Calculated properties

Crystal; Symmetry; Method; Remark; Result
triclinic CH8N4O4S; P-1, #2; MACE-MPA-0+D3(BJ) (machine-learned potential); -; conventional cell volume (Z = 2) 346.5 Å³
tetragonal Lu4Co3Ga16; P4/mmm, #123; GGA-PBE; -; "unit-cell volume (Z = 1) 393.5 Å³; volume per atom 17.11 Å³"
KEuSi2O6; P4/mmm; r²SCAN; -; unit cell volume (10 atoms) 95.40 Å³
tetragonal AgZnAsS4; I-4, #82; r²SCAN; -; "volume of the conventional unit cell (Z = 2) 304.7 Å³; volume per atom 21.77 Å³"
NbAu; Pmma; GGA-PBEsol; -; "conventional cell volume (Z = 2) 67.60 Å³; volume per atom 16.90 Å³"
α-Mg3Bi2; -; RPBE; -; "unit cell volume 147.7 Å³; number of atoms in the cell 5"
layered LiCoO2; R-3m; optB88-vdW; -; "cell volume V (hexagonal axes) 97.91 Å³; number of formula units Z 3"
NiFeHTeO6; Pc; r2SCAN+U; -; conventional cell volume (20 atoms) 199.0 Å³
BaCaN4; C2; PET-OMat-S (machine-learned potential); -; "unit cell volume 193.7 Å³; number of formula units Z 2"
orthorhombic CaTa2N4; Cmcm, #63; r²SCAN; -; "unit cell volume 332.6 Å³; number of atoms in the cell 28"
orthorhombic GeSnO4; Pmn2_1, #31; GGA-PBEsol; -; unit-cell volume (12 atoms) 129.5 Å³
rhombohedral AlNi; R-3m, #166; GGA-PBE; -; unit cell volume (hexagonal axes, 6 atoms) 75.69 Å³
orthorhombic TaMo; Cmmm, #65; GGA-PBE; -; "conventional cell volume 67.64 Å³; number of atoms in the cell 4"
Ta2VC3; P-3m1; r²SCAN; -; "unit cell volume 62.81 Å³; number of formula units Z 1"
alpha-cristobalite SiO2; -; DFT-LDA; -; cell volume (Z = 4) 168.4 Å³
orthorhombic Ni2PbBi; Amm2, #38; GGA-PBE; -; unit cell volume (Z = 2) 150.9 Å³
orthorhombic Tm2LaNi2Sn7; Cmmm, #65; GGA-PBE; -; "cell volume 574.8 Å³; number of atoms in the cell 24"
tetragonal W2Co; I4/mcm, #140; r²SCAN; -; "unit cell volume 167.3 Å³; number of atoms in the cell 12"
monoclinic CdAuP3; C2/m, #12; WC; -; cell volume V (20 atoms) 397.6 Å³
cubic KAlO2; -; GGA-PBE; -; "unit cell volume 526.6 Å³; number of atoms in the cell 32; volume per atom 16.46 Å³"
AlB2-type CaB2; -; r²SCAN; -; unit cell volume (Z = 1) 36.54 Å³
hexagonal Sc3GaN; P6_3/mmc, #194; HSE; -; "cell volume 172.7 Å³; number of formula units Z 2; volume per atom 17.27 Å³"
monoclinic C12H20CoN6O8S2; C2/m, #12; r2SCAN+rVV10; -; "cell volume 1005 Å³; number of atoms in the cell 98"
EuO; Fm-3m; rev-vdW-DF2; -; volume of the conventional unit cell (8 atoms) 126.2 Å³
orthorhombic LuNiSi2; Cmcm, #63; SevenNet-l3i5 (machine-learned potential); doubtful: it relaxed to a cell whose proportions differ from the given one's by over 8%; "unit-cell volume 249.5 Å³; number of atoms in the cell 16; volume per atom 15.59 Å³"
tetragonal MgPt4Ni4; I4/mmm, #139; HSE; doubtful; "cell volume V 247.6 Å³; number of atoms in the cell 18; volume per atom 13.76 Å³"
cadmoselite (CdSe); -; GGA-PBE; -; "unit cell volume (4 atoms) 118.6 Å³; volume per atom 29.66 Å³"
tetragonal Mg2NbPd3; P4/mmm, #123; GGA-PBEsol; -; volume of the conventional unit cell (6 atoms) 93.12 Å³
monoclinic AlZrMoS5; Cm, #8; r²SCAN; -; "cell volume 1299 Å³; number of formula units Z 8"
Sc2ZnAl; P4/mmm; MACE-MPA-0 (machine-learned potential); -; conventional cell volume (Z = 1) 76.44 Å³
triclinic BaCrHfO6; P-1, #2; r²SCAN; -; "volume of the unit cell (Z = 8) 1019 Å³; volume per atom 14.15 Å³"
hexagonal Sc5Sn3; P6_3/mcm, #193; rev-vdW-DF2; -; "unit cell volume (16 atoms) 368.6 Å³; volume per atom 23.04 Å³"